DFT results

When Ba₂Fe₂AlF₁₁ (P3₂) is calculated with r2SCAN+U, the depth of the other spin channel's band edge below the valence band maximum is 0.05 eV and the energy of the other spin channel's band edge above the conduction band minimum is 0.05 eV.
We ran r2SCAN+U on KCoRhF₆ (P312) and found that its depth of the other spin channel's band edge below the valence band maximum is 0.03 eV and its energy of the other spin channel's band edge above the conduction band minimum is 0.02 eV.
We ran DFT-r2SCAN on CaAc₂IrO₆ (P2₁/c) and found that its depth of the other spin channel's band edge below the valence band maximum is 0.22 eV and its energy of the other spin channel's band edge above the conduction band minimum is 2.73 eV.
We ran DFT-r2SCAN on NaAgPuS₃ (P2₁/m) and found that its depth of the other spin channel's band edge below the valence band maximum is 0.28 eV and its energy of the other spin channel's band edge above the conduction band minimum is 1.34 eV.
We ran r2SCAN+U on LiFe₄CrO₈ (C2/m) and found that its depth of the other spin channel's band edge below the valence band maximum is 0.61 eV and its energy of the other spin channel's band edge above the conduction band minimum is 0.57 eV.